A (001) slab of pyrite-type FeTe2 (space group Pa-3) (film thickness 9.3 Å) was studied in r2SCAN+rVV10, where its surface ionisation energy equals 4.93 eV.
Within r2SCAN, a (11-20) slab of UCo4B (space group P6/mmm) is found to have a workfunction of 4.27 eV.
Within r2SCAN+rVV10, AuO (space group C2/m) is found to have a hole effective mass along b of 0.37 m₀, a valence-band hole effective mass at an angle of 18° to c of 1.6 m₀ and a mh* (18° from a*) of 6.6 m₀.
RbW2MoO8 (space group P-3m1) was studied in r2SCAN+U, where its E_hull equals 19 meV atom⁻¹ and its density equals 5.06 g/cm^3.
Within r2SCAN, KTiTaO5 (space group Pnma) is found to have a number of 3p electrons per potassium atom in filled states of 6.0, a centroid of the occupied K 3p PDOS (E_VBM = 0) of -11.22 eV, a number of 3d electrons per titanium atom in filled states of 2.0, a centroid of the occupied Ti 3d PDOS (E_VBM = 0) of -2.73 eV, a number of 5d electrons per tantalum atom in filled states of 2.4 and a centroid of the occupied Ta 5d PDOS (E_VBM = 0) of -3.14 eV.
Within r2SCAN+rVV10, NiIn2Te4 (space group R-3m) is found to have a volume of 31.4 Å³/atom.
Within r2SCAN+rVV10, La2PS (space group R-3m) is found to have a density of states at the Fermi energy of 0.36 per eV per atom.
GeAs2O4 (space group P21/c) was studied in r2SCAN, where its number of 4s electrons per germanium atom in filled states equals 1.6, its centroid of the occupied Ge 4s PDOS (E_VBM = 0) equals -4.66 eV, its number of 4p electrons per germanium atom in filled states equals 1.2, its centroid of the occupied Ge 4p PDOS (E_VBM = 0) equals -3.38 eV, its number of 4s electrons per arsenic atom in filled states equals 1.4 and its centroid of the occupied As 4s PDOS (E_VBM = 0) equals -7.72 eV.
YZr2Al (space group Cmcm) was studied in r2SCAN, where its density of states at the Fermi energy equals 1.07 per eV per atom.
HfAu2 (space group P6/mmm) was studied in HISS, where its calculated VBM–CBM gap equals 0.00 eV.
YCuSb2 (space group P4/nmm) was studied in r2SCAN, where its calculated band gap in the presence of spin-orbit coupling equals 0.00 eV.
Within r2SCAN, Sr2NiSi2 (space group C2/m) is found to have a number of 3d electrons per nickel atom in filled states of 8.9, a band center ε_3d − EF of occupied Ni states of -1.95 eV, a number of 3p electrons per silicon atom in filled states of 3.5 and a band center ε_3p − EF of occupied Si states of -2.28 eV.
KSb2F7 (space group P21/c) was studied in r2SCAN+rVV10, where its ⟨q_Bader⟩(K) equals 0.91 e, its ⟨q_Bader⟩(Sb) equals 2.22 e and its ⟨q_Bader⟩(F) equals -0.77 e.
Within r2SCAN, Y3ScO6 (space group Cmc21) is found to have an E_form of -3.81 eV atom⁻¹.
Sr3Ag2Zn4 (space group C2/m) was studied in r2SCAN, where its L* value equals 85, its a* (CIELAB colour) equals 1, its CIE 1976 b* coordinate equals -1 and its CIELAB chroma C* equals 1.
Within r2SCAN+rVV10, the 119Sn Mössbauer spectrum of PbSnS2 (space group Pmc21) is found to have a Sn IS vs. CaSnO3 or SnO2 of 3.11 mm/s, a QS(Sn) of 1.33 mm/s, an EFG tensor eigenvalue Vzz for Sn of -16.0 ×10²¹ V/m² and a Sn quadrupolar asymmetry parameter ηQ of 0.18.
Within HISS, BaMgAu2Sn (space group I-4m2) is found to have an electronic density of states near the Fermi level (within about 0.2 eV) of 0.349 states/eV per atom.
Within r2SCAN with HSE06 band edges, Li on Sr's site in Sr3CaHf4O12 (space group Pm) (site 1a at 0.48 0 0.51, in the growth that favours it most) is found to have a defect formation energy E^f for a mid-gap Fermi level of 0.14 eV.
KNaSmNbO5 (space group P4/nmm) was studied in r2SCAN, where its highest longitudinal-optic (LO) polar mode frequency equals 845 1/cm.
Within r2SCAN, Sc6GaS5 (space group C2/m) is found to have an optical reflectivity R at 450 nm of 39 %, an optical reflectivity R at 550 nm of 46 %, an optical reflectivity R at 633 nm of 46 % and an optical reflectivity R at 650 nm of 45 %.
In the lab, Ga2O3 (monoclinic, C2/m) shows a band gap of 4.9 eV. Within r2SCAN, Ga2O3 (space group Cmc21) is found to have a calculated VBM–CBM gap of 3.18 eV.
Within r2SCAN+rVV10, Sn2Sb2Te5 (space group P-3m1) is found to have a root-mean-square displacement of Sn along one axis at 298 K of 0.119 Å, a root-mean-square displacement of Sb along one axis at 298 K of 0.127 Å and a root-mean-square displacement of Te along one axis at 298 K of 0.103 Å.
The 193Ir Mössbauer resonance in Nb2IrS6 (space group C2/m) was studied in r2SCAN+rVV10, where its Ir isomer shift relative to Ir metal equals -0.80 mm/s.
N-type conduction in Ca3Zr2O7 (space group Cmcm) was studied in r2SCAN + SOC, where its (PF/τ)_max (300 K) equals 5.6 ×10¹⁰ W/(m K² s), its (PF/τ)_max (600 K) equals 15 ×10¹⁰ W/(m K² s) and its (PF/τ)_max (900 K) equals 26 ×10¹⁰ W/(m K² s).
Mg2In2Te5 (space group P-3m1) was studied in r2SCAN+rVV10, where its root-mean-square displacement of Mg along one axis at 298 K equals 0.156 Å, its root-mean-square displacement of In along one axis at 298 K equals 0.137 Å and its root-mean-square displacement of Te along one axis at 298 K equals 0.134 Å.
Fe2Ni12GaSn (space group I4/mmm) was studied in PBEsol, where its E_form equals -0.16 eV atom⁻¹.
Y3IrAg2 (space group P-3m1) was studied in vdW-DF-C09, where its calculated VBM–CBM gap equals 0.00 eV.
LaY5Mg6 (space group Cmmm) was studied in r2SCAN, where its density of states at the Fermi energy equals 1.11 per eV per atom.
IrBr3Cl (space group Cc) was studied in r2SCAN+rVV10, where its electronic density of states N(EF) with SO coupling equals 0.46 per eV per atom.
Within r2SCAN, YAB (YAl3(BO3)4) (space group R32) (remark: signs depend on the cell's orientation) is found to have an e11 coefficient of -0.97 C m⁻² and an e14 coefficient of 0.33 C m⁻².
Within r2SCAN, Hg2Cd4SeTe5 (space group P3m1) (on the lattice of Hg2Zn4SeTe5) (remark: without LO-TO splitting) is found to have a highest phonon wavenumber at q = 0 (without LO–TO splitting) of 219 1/cm.
Na(110) deposited on MoSi2(001) (molybdenum disilicide type) was studied in r2SCAN+rVV10, where its ideal work of separation equals 1.46 J m-2, its metal–substrate work of adhesion Wa (not exceeding 2σ_metal) equals 0.53 J m-2, its Young's contact angle equals 0 degrees and its interface spacing equals 2.13 Å.